Computed values

1. Ra₂LaNbO₆ (C2/m, No. 12): r²SCAN heat of formation -3.24 eV per atom
2. Au4Zn4Ge (I4/mmm): MACE-MPA-0 (machine-learned potential) heat of formation -0.06 eV per atom
3. KBiTi2O6 (P4mm): GGA-PBEsol heat of formation -2.51 eV per atom
4. ordered Sc₃CSe₀.₅S₁.₅ (C2/m, No. 12): r²SCAN heat of formation -1.70 eV per atom
5. Ti₂N₂Te (P3̄m1, No. 164): r²SCAN heat of formation -1.34 eV per atom
6. Dy₂O₃ (P3m1, No. 156): r²SCAN heat of formation -3.83 eV per atom [experiment: Dy2O3 (C-type, Ia-3): formation enthalpy = -1869 kJ/mol, or -3.874 eV/atom]
7. YCrGeO₅ (Pbam, No. 55): HSE heat of formation -2.61 eV per atom
8. AlB2-type HoB₂: rVV10 heat of formation -0.54 eV per atom
9. FeCoNi₂ (P4/mmm, No. 123): SCAN (remark: doubtful: it includes the strain energy of another functional's geometry) heat of formation -0.14 eV per atom
10. ordered Al₀.₅Ga₀.₅ (Cm, No. 8): r²SCAN heat of formation 0.12 eV per atom
11. Ba₂MoO₄ (I4/mmm, No. 139): r2SCAN+rVV10 heat of formation -2.78 eV per atom
12. ordered Ga₀.₇₅Al₀.₂₅Se₀.₆₂₅S₀.₃₇₅ (P3m1, No. 156): r2SCAN+D3(BJ) heat of formation -0.77 eV per atom
13. Ba(BF₄)₃ (P6₃/m, No. 176): r²SCAN heat of formation -3.10 eV per atom
14. ordered Zr₀.₅Ti₁.₅Se₃ (R3̄, No. 148): r²SCAN heat of formation -1.39 eV per atom
15. ordered In₀.₁Ga₀.₁Al₀.₈As₀.₄P₀.₆ (Pm, No. 6): WC heat of formation -0.47 eV per atom
16. Mg₂IrBi (P4/mmm, No. 123): r²SCAN heat of formation -0.24 eV per atom
17. K₂FCl (R3̄m, No. 166): GGA-PBEsol heat of formation -2.32 eV per atom
18. MgMoPd₆ (P4/mmm, No. 123): r²SCAN heat of formation -0.29 eV per atom
19. Pd₃Ag₂Au (P2₁/m, No. 11): r²SCAN heat of formation -0.09 eV per atom
20. Nb5In (P-62m): PET-OMat-S (machine-learned potential) heat of formation 0.22 eV per atom
21. InBiO₄ (Cmcm, No. 63): DFT-LDA heat of formation -1.03 eV per atom
22. BaGeTeO6 (P-31c): r²SCAN heat of formation -1.96 eV per atom
23. TaVC2 (I41/amd): r²SCAN heat of formation -0.58 eV per atom
24. La₂Ni₂Zn (P4/mbm, No. 127): r²SCAN heat of formation -0.30 eV per atom